cubic Sr6SnGeNF (F-43m) by r2SCAN => volume of the conventional unit cell 1104 Å³, number of atoms in the cell 40
orthorhombic La2CoO4 (Cmce) by HSE06 => volume of the conventional unit cell 387.5 Å³, number of atoms in the cell 28
tetragonal TaIrPd2 (I4/mmm) by r2SCAN => volume of the conventional unit cell (Z = 2) 121.0 Å³, volume per atom 15.12 Å³
Sr2CN2F2 (P-3m1) by PBEsol => volume of the conventional unit cell (7 atoms) 115.5 Å³, volume per atom 16.50 Å³
NiIn2O5 (R-3) by r2SCAN+U => volume of the conventional unit cell (hexagonal axes) 1107 Å³, number of atoms in the cell 96
orthorhombic AlTeI (Pnma) by r2SCAN => volume of the conventional unit cell (12 atoms) 450.1 Å³
V8Ga (I4/mmm) by r2SCAN => volume of the conventional unit cell (Z = 2) 243.9 Å³
monoclinic Ti2PtPdSi4 (Pm) by rVV10 => volume of the conventional unit cell 128.4 Å³, number of formula units Z 1
orthorhombic ScMgPt2Ga4 (Amm2) by r2SCAN => volume of the conventional unit cell (16 atoms) 271.0 Å³
orthorhombic Fe3CoB4 (Imm2) by PBE => volume of the conventional unit cell 127.8 Å³, number of formula units Z 2
Ag2Al5 (C2/m) by PET-OMat-S (machine-learned potential) => volume of the conventional unit cell (14 atoms) 234.3 Å³, volume per atom 16.74 Å³
rhombohedral K2Na2SrP2 (R-3m) by r2SCAN+rVV10 => volume of the conventional unit cell (hexagonal axes, 21 atoms) 568.1 Å³
wurtzite GaP (P63mc) by PET-MAD-S 1.6 (machine-learned potential) => volume of the conventional unit cell 80.95 Å³, number of formula units Z 2
tetragonal Hf2O (P42/mnm) by HSE06 => volume of the conventional unit cell 92.79 Å³, number of formula units Z 2, volume per atom 15.47 Å³
rhombohedral MgAl2GeO6 (R3) by r2SCAN => volume of the conventional unit cell (hexagonal axes, 30 atoms) 269.7 Å³
Ba2InSbSe5 (Cmc21) by CHGNet 0.3.0 (machine-learned potential) => volume of the conventional unit cell 1136 Å³, number of formula units Z 4
YPtSb (F-43m) by rVV10 => volume of the conventional unit cell 298.2 Å³, number of atoms in the cell 12
triclinic AgBiS (P1) by PBEsol => volume of the conventional unit cell (6 atoms) 148.9 Å³
orthorhombic Al2SnO5 (Cmcm) by PBEsol => volume of the conventional unit cell 353.2 Å³, number of formula units Z 4, volume per atom 11.04 Å³
rhombohedral MgNiFe4O8 (R3m) by r2SCAN+U => volume of the conventional unit cell (hexagonal axes) 446.5 Å³, number of formula units Z 3
Ge5Se7 (C2/m) by r2SCAN+rVV10 => volume of the conventional unit cell (24 atoms) 555.8 Å³, volume per atom 23.16 Å³
trigonal Ba2SrAs2 (P-3m1) by HSE06 => volume of the conventional unit cell 182.2 Å³, number of atoms in the cell 5
cubic BAs by MS2 => volume of the conventional unit cell 108.8 Å³, number of atoms in the cell 8
TiSe15O32 (Cm) by HSE06+D3 => volume of the conventional unit cell 1376 Å³, number of formula units Z 2, volume per atom 14.33 Å³
infinite-layer GdNiO2 by r2SCAN => volume of the conventional unit cell 47.58 Å³, number of formula units Z 1, volume per atom 11.90 Å³
C7H24NNaO5S2 (P-1) by r2SCAN+rVV10 => volume of the conventional unit cell (80 atoms) 717.6 Å³
tetragonal CuAg4Au5 (P4/mmm) by r2SCAN => volume of the conventional unit cell 167.9 Å³, number of formula units Z 1, volume per atom 16.79 Å³
orthorhombic Cs2SrF4 (Cmcm) by PBEsol => volume of the conventional unit cell (Z = 4) 653.5 Å³
triclinic PbTaO4 (P-1) by r2SCAN+rVV10 => volume of the conventional unit cell (Z = 4) 319.0 Å³
rhombohedral Zn5SSe3Te (R3m) by PET-MAD-S 1.6 (machine-learned potential) => volume of the conventional unit cell (hexagonal axes, 30 atoms) 695.5 Å³
ZnSe (Fm-3m) by HSE06 => volume of the conventional unit cell (Z = 4) 151.6 Å³
rhombohedral Y4TeS2 (R-3m) by r2SCAN+D4 => volume of the conventional unit cell (hexagonal axes) 534.4 Å³, number of atoms in the cell 21